Simulation summary

crystal; space group; functional; result
BaCu₂O₈V₂; I4̄2d; r²SCAN+U; "energy lowering from the most stable collinear to a spiral spin structure 0.0 meV per magnetic atom; canting angle from collinear alignment of the spin spiral's closest spins that rotate relative to each other 0.00 °; twist rate of the spin spiral 0 ° per nm"
BaGa₃Pd; I4mm; r2SCAN meta-GGA; "Ga 4p orbital occupancy per atom 2.2; band center ε_4p − E_F of occupied Ga states -2.75 eV"